Computed values

r2SCAN, harmonic, at constant volume predicts that AlPO$_4$ (space group No. 62) has a harmonic heat capacity at 298 K by r2SCAN of 90.0 J/(mol K). When AlPO4 (berlinite, P3121) is measured, the heat capacity is 93.2 J/(mol K) (single crystal, 298 K).